Boltzmann equation in r2SCAN+rVV10 gives tungstenite (tungsten disulfide) (P6_3/mmc, #194) a coherence fraction κ_C/(κ_P + κ_C) at 300 K from r2SCAN BTE calculations of 0.00 %, a max/min LTC anisotropy at 300 K (DFT-r2SCAN + BTE) of 51.88, a minimum principal component of κ_ph(300 K) from the BTE at the r²SCAN level of 3.88 W m⁻¹ K⁻¹, a mean relative phonon linewidth at 300 K (BTE, r2SCAN) of 0.10 % and an average lattice thermal conductivity at 300 K (r2SCAN+rVV10) of 135.4 W m⁻¹ K⁻¹. As measured, it has a thermal conductivity of 53 W/(m K) (bilayer). Boltzmann equation in r2SCAN predicts that perovskite sodium antimonate (Pnma, #62) has a coherence fraction κ_C/(κ_P + κ_C) at 300 K from r2SCAN BTE calculations of 6.66 %, a max/min LTC anisotropy at 300 K (DFT-r2SCAN + BTE) of 1.11, a r2SCAN phonon thermal conductivity κ_ph in the direction of poorest heat conduction at 300 K of 8.03 W m⁻¹ K⁻¹, a mean relative phonon linewidth at 300 K (BTE, r2SCAN) of 1.55 % and a κ_l,avg (300 K, phonon BTE, r2SCAN) of 8.34 W m⁻¹ K⁻¹. Boltzmann equation in r2SCAN+rVV10 predicts that hafnium trisulfide (P2_1/m, #11) has a coherence fraction κ_C/(κ_P + κ_C) at 300 K from r2SCAN BTE calculations of 0.75 %, a max/min LTC anisotropy at 300 K (DFT-r2SCAN + BTE) of 14.95, a minimum principal component of κ_ph(300 K) from the BTE at the r²SCAN level of 1.63 W m⁻¹ K⁻¹, a mean relative phonon linewidth at 300 K (BTE, r2SCAN) of 1.27 % and an average lattice thermal conductivity at 300 K (r2SCAN+rVV10) of 12.4 W m⁻¹ K⁻¹. Boltzmann equation in r2SCAN gives rock-salt BaTe (Fm-3m) a coherence fraction κ_C/(κ_P + κ_C) at 300 K from r2SCAN BTE calculations of 0.54 %, a max/min LTC anisotropy at 300 K (DFT-r2SCAN + BTE) of 1.00, a minimum principal component of κ_ph(300 K) from the BTE at the r²SCAN level of 8.32 W m⁻¹ K⁻¹, a mean relative phonon linewidth at 300 K (BTE, r2SCAN) of 0.96 %, a κ_l,avg (300 K, phonon BTE, r2SCAN) of 8.32 W m⁻¹ K⁻¹ and a mean phonon thermal conductivity κ_ph at 300 K and 50 nm grain size calculated with the r2SCAN functional of 4.5 W m⁻¹ K⁻¹.